Computed values

According to GGA-PBE, CdSnSSe (P4/mmm) has a conventional cell volume (Z = 1) of 97.18 Å³.
At the r²SCAN level, TaNi intermetallic (P4/nmm) shows a unit cell volume (Z = 2) of 57.01 Å³.
At the r²SCAN level, half-Heusler SnCoV shows a unit cell volume (Z = 4) of 191.3 Å³.
According to GGA-PBEsol, cubic double perovskite WMnSr₂O₆ (remark: doubtful) has a volume of the unit cell of 459.8 Å³, a number of atoms in the cell of 40 and a volume per atom of 11.49 Å³.